Simulation summary

| Compound | Space group | Case | Functional | Result |
|---|---|---|---|---|
| Y3MnNi8 | R3m, No. 160 | - | r2SCAN + SOC | spin magnetization μ₀M 0.37 T |
| SrNi5Zn7 | Imm2, No. 44 | - | DFT (r2SCAN) | EFG Vzz (Sr) 3.08 ×10²¹ V/m²; EFG asymmetry parameter η at the Sr site 0.15; size of the Sr NMR quadrupolar coupling CQ 22.7 MHz; highest NQR transition frequency for Sr 3.77 MHz |
| RbMgPO4 | Pnma, No. 62 | - | hybrid DFT (HSE06) | calculated electronic band gap 6.00 eV |
| LaZr2Si4 | Immm, No. 71 | - | DFT (r2SCAN) | CIELAB lightness 79; CIELAB a* (+ red, − green) 0.00; b* coordinate in CIELAB colour space 11; chroma (C*ab) 11 |
| LiBaAs | P-6m2, No. 187 | Ba-site Y (Y_Ba), 1/8 substitution | TASK | net spin magnetisation per cell 1 μB; maximum local spin moment 0.031 μB |
| RbPbBi | P6_3mc, No. 186 | - | MVS | electron effective mass 0.23 m₀ |
| Sr2BiZrO6 | P2_1/c, No. 14 | - | DFT (r2SCAN) | Zr–O nearest-neighbor distance 2.10 Å; Bi–O nearest-neighbor distance 2.23 Å; Sr–O nearest-neighbor distance 2.50 Å |
| Hf(CO3)2 | P-3 | - | r2SCAN+rVV10 | E_f -2.18 eV/atom |
| Cs3RbPd2Te4 | C2, No. 5 | - | DFT (r2SCAN) | mean atomic volume 38.2 A^3/atom |
| Ba2SrAg2 | P4/mbm, No. 127 | - | DFT (r2SCAN) | width of the hyperbolic region 0.00 eV; average interband contribution to Im(ε) in the 800–2500 nm range 34 |
| Cd2SSe | P3m1, No. 156 | - | optB86b-vdW | E_f -0.62 eV/atom |
| bismoclite (BiOCl) | - | Cl-site Se (Se_Cl), growth conditions giving the lowest defect formation energy | r2SCAN+rVV10 with HSE06 band edges | defect formation energy at the valence band maximum (q = +3) -1.26 eV; defect formation energy at the valence band maximum (q = +2) -0.70 eV; defect formation energy at the valence band maximum (q = 0) 1.25 eV; defect formation energy at the valence band maximum (q = -1) 2.64 eV |